DFT results

- monoclinic SnMgAc<sub>2</sub>O<sub>6</sub> in #14: DFT (r2SCAN) ΔE<sub>hull</sub> 0.0 meV per atom, cohesive energy 5.98 eV/atom, ρ<sub>calc</sub> 8.52 g/cm3, heat of formation with spin-orbit effects included -3.066 eV/atom
- BaIrO4 in P-1: DFT (r2SCAN) modulus of rigidity (G) 23 GPa, Young's modulus (Y) 63 GPa
- monoclinic HfLa<sub>2</sub>O<sub>5</sub> in #15, holes: HSE06 + SOC Seebeck coefficient at room temperature and a carrier concentration of 1e+18 cm⁻³ 730 μV/K, Seebeck coefficient at room temperature and a carrier concentration of 1e+19 cm⁻³ 532 μV/K, Seebeck coefficient at room temperature and a carrier concentration of 1e+20 cm⁻³ 335 μV/K, Seebeck coefficient at room temperature and a carrier concentration of 1e+21 cm⁻³ 144 μV/K
- trigonal GeAs<sub>4</sub>Te<sub>7</sub> in #164, Mg<sub>As</sub>: a hydrogen-like model (on r2SCAN+rVV10's band mass) (remark: a hydrogen-like estimate) E<sub>A</sub> − E<sub>V</sub> 0.00 eV, ionisation energy of the defect's deepest level with respect to the closer band edge 0.00 eV
- Th(NO3)2(OH)2·2H2O in C2/c, electrons: r2SCAN + SOC (remark: The electrons are so heavy that they may hop rather than move in bands, which the calculation assumes) maximum PF/τ at room temperature 6.0 ×10¹⁰ W/(m K² s), maximum PF/τ at 600 K 7.3 ×10¹⁰ W/(m K² s), maximum PF/τ at 900 K 7.4 ×10¹⁰ W/(m K² s)
- monoclinic C<sub>12</sub>H<sub>13</sub>NO<sub>2</sub> in #4: r2SCAN+rVV10 mean C Bader volume 9.5 Å^3, mean H Bader volume 6.6 Å^3, mean O Bader volume 16.7 Å^3, mean N Bader volume 11.4 Å^3
- K2TiSi6O15 in P-1, conduction electrons: r2SCAN + SOC (remark: The electrons are so heavy that they may hop rather than move in bands, which the calculation assumes) Seebeck coefficient at 900 K and a carrier concentration of 1e+18 cm⁻³ -817 μV/K, Seebeck coefficient at 900 K and a carrier concentration of 1e+19 cm⁻³ -619 μV/K, Seebeck coefficient at 900 K and a carrier concentration of 1e+20 cm⁻³ -420 μV/K, Seebeck coefficient at 900 K and a carrier concentration of 1e+21 cm⁻³ -220 μV/K
- monoclinic VSbO<sub>5</sub> in #15: r2SCAN+U computed minimum direct band gap 2.40 eV